With PBEsol, we obtain for Ga₃P₂Sb in Imm2, #44 a directionally averaged hole effective mass (harmonic mean) of 0.129 m_0.

With RPBE, we obtain for GeC in R-3m (+2.4% uniaxial strain along [0001]) a directionally averaged hole effective mass (harmonic mean) of 0.269 m_0, an E_strained − E_unstrained of 7.893 meV/atom and an applied uniaxial stress (σ > 0 for tension) of 8.112 GPa.

With PBEsol, we obtain for Li2O in Fm-3m (+1% biaxial strain in the (001) plane) a directionally averaged hole effective mass (harmonic mean) of 1.322 m_0, an E_strained − E_unstrained of 1.118 meV/atom and an avg. in-plane stress (+ = tension) of 2.223 GPa.

With PBEsol+D3(BJ), we obtain for B₄N₃P in P6̄m2, #187 a directionally averaged hole effective mass (harmonic mean) of 0.094 m_0.